DFT results

compound	space group	method	remark	result
Mg₂PbSe₂S	C2/m, #12	PBE0+SOC	-	cell volume 267.2 Å³; number of atoms in the cell 12
La₂PtSe	P6₃/mmc, #194	PET-OMAD-S (machine-learned potential)	-	unit cell volume 221.4 Å³; number of formula units Z 2; volume per atom 27.67 Å³
tantalum diantimonide	C2/m, #12	GGA-PBE	-	conventional cell volume 276.2 Å³; number of atoms in the cell 12
NbCr₃C₄	Pm3̄m, #221	SCAN+rVV10	doubtful	conventional cell volume 77.33 Å³; number of formula units Z 1
ZrWO₅	Amm2, #38	r²SCAN	-	volume of the conventional unit cell (14 atoms) 199.8 Å³
NaEuOs4P4	P4/mmm	r²SCAN	-	unit cell volume 166.9 Å³; number of formula units Z 1
TaVS₅	Pm, #6	LDA	-	volume of the conventional unit cell 135.5 Å³; number of atoms in the cell 7
Al2Te3	I41md	LDA	-	conventional cell volume (20 atoms) 671.4 Å³; volume per atom 33.57 Å³
aluminum nitride	-	MEAM (force field)	-	cell volume (4 atoms) 41.76 Å³
BaGa₂Se₂Te₂	Cccm, #66	GGA-PBEsol	-	unit cell volume 879.3 Å³; number of atoms in the cell 28
ThNiSi	I4₁md, #109	SevenNet-0 (machine-learned potential)	-	unit cell volume (12 atoms) 234.3 Å³
FeBiTe	P21/c	GGA-PBEsol	-	cell volume 252.7 Å³; number of atoms in the cell 12; volume per atom 21.06 Å³
Ag₂PtMoTe₆	P2₁/c, #14	r2SCAN+rVV10	-	cell volume (80 atoms) 2119 Å³
Pt₅B₂	C2/c, #15	r²SCAN	-	cell volume (28 atoms) 375.8 Å³; volume per atom 13.42 Å³
vanadium	Im3̄m, #229	PET-OMAD-S (machine-learned potential)	-	cell volume 25.88 Å³; number of atoms in the cell 2
YNi₂CuGa₄	R3̄m, #166	r²SCAN	-	volume of the unit cell (hexagonal axes, 24 atoms) 366.7 Å³
Cd₃Sn₂Se₃TeS	Cm, #8	r²SCAN	-	cell volume V (Z = 2) 610.3 Å³
Al₆NPAs₄	Pm, #6	MACE-MPA-0 (machine-learned potential)	-	conventional cell volume (12 atoms) 245.0 Å³; volume per atom 20.41 Å³
CsGeSbCl₆	R3, #146	r2SCAN+rVV10	-	volume of the unit cell (hexagonal axes, 27 atoms) 942.0 Å³; volume per atom 34.89 Å³
SrCaCdAsP	Cmc2₁, #36	HSE	-	unit cell volume (20 atoms) 516.6 Å³
Mg2RuIn	P63/mmc	TM	-	cell volume (Z = 2) 152.5 Å³; volume per atom 19.07 Å³
BaRhZn2	R-3m	MACE-MPA-0 (machine-learned potential)	-	volume of the conventional unit cell (hexagonal axes) 290.8 Å³; number of formula units Z 3; volume per atom 24.23 Å³
Ba2Bi	I4/mmm	r2SCAN+rVV10	-	volume of the unit cell 532.0 Å³; number of formula units Z 4
Sn₂C₃Si₃	P3m1, #156	RPBE	-	cell volume V (Z = 1) 131.6 Å³